Calculated properties

| crystal | symmetry | case | functional | remark | result |
|---|---|---|---|---|---|
| Pt<sub>2</sub>CuIn | P4/mmm | - | r²SCAN with the coupling to phonons | - | Sommerfeld coefficient γ in r2SCAN 2.78 mJ/(mol K²) |
| BiNiNpO6 | P-31c | - | r²SCAN+U | - | Curie Weiss temperature -3.2 K |
| Ba3CeS7 | Imm2 | - | HSE06 | - | computed band gap 2.07 eV |
| ordered Cs<sub>0.5</sub>Rb<sub>0.5</sub>CaAs<sub>0.5</sub>Sb<sub>0.5</sub> | P4mm | - | vdW-DF2 | - | energy of mixing from Cs2Ca2AsSb and Rb2Ca2AsSb in the P4mm structure 3.947 meV/atom |
| Ca2LaMg2In2 | R-3m | - | r²SCAN | - | field gradient Vzz (In) 2.74 ×10²¹ V/m² |
| Ho<sub>2</sub>CuGe<sub>4</sub>O<sub>12</sub> | P-1 | - | r²SCAN and HSE06 | - | static dielectric constant 8.2 |
| amorphous Sb59S29Te12 | - | - | r²SCAN+rVV10 | a learned potential made the glass; this method failed its lab check; its conductivities tend to be low | Allen-Feldman thermal conductivity (100 K) 0.147 W/(m K); Allen-Feldman thermal conductivity (150 K) 0.155 W/(m K); Allen-Feldman thermal conductivity (200 K) 0.159 W/(m K); Allen-Feldman thermal conductivity (250 K) 0.160 W/(m K); Allen-Feldman thermal conductivity (400 K) 0.163 W/(m K); Allen-Feldman thermal conductivity (500 K) 0.163 W/(m K) |
| Zr<sub>4</sub>Pd<sub>2</sub>N | Fd-3m | - | r²SCAN | - | vibrational free energy (50 K) 34 meV/atom; vibrational free energy (100 K) 31 meV/atom; vibrational free energy (200 K) 12 meV/atom; vibrational free energy (298 K) -16 meV/atom; vibrational free energy (600 K) -147 meV/atom; vibrational free energy (1000 K) -379 meV/atom |
| PrNi<sub>2</sub>B<sub>2</sub>C | I4/mmm | - | r²SCAN | - | volume 11.4 Å³/atom |
| Ca2BiO2(AsO4) | Cmc21 | (130) surface, ending in CaO over O, from the bulk band edges | r²SCAN | - | surface ionization energy 5.59 eV |
| Cs<sub>8</sub>Cu<sub>16</sub>PtV<sub>7</sub>Se<sub>32</sub> | P1 | - | r²SCAN+rVV10 | - | bulk modulus 23 GPa |
| CoSi(111)/ZrGeTe<sub>4</sub>(010) interface | - | - | r²SCAN+rVV10 | this method failed a lab check: work of separation | work of separation 1.20 J/m² |
| Mg<sub>2</sub>Pt<sub>3</sub>Ge | R-3m | - | r²SCAN | - | field gradient Vzz (Mg) -0.92 ×10²¹ V/m²; field gradient's asymmetry (Mg) 0.00; quadrupole coupling size (Mg) 4.41 MHz; highest NQR line (Mg) 1.32 MHz; field gradient Vzz (Ge) -7.04 ×10²¹ V/m²; field gradient's asymmetry (Ge) 0.00 |
| Zr<sub>6</sub>Al<sub>2</sub>N | Fm-3m | - | r²SCAN | the magnetic order is undecided | net magnetic moment 0.10 μB/atom |
| ordered Ba<sub>0.5</sub>Sr<sub>0.5</sub>MoO<sub>4</sub> | Pm | - | r²SCAN | doubtful | hole mass (harmonic mean over directions) 3.198 m_e |
| Na<sub>2</sub>FePdO<sub>4</sub> | P2/m | - | r²SCAN+U | - | formation energy -1.42 eV/atom |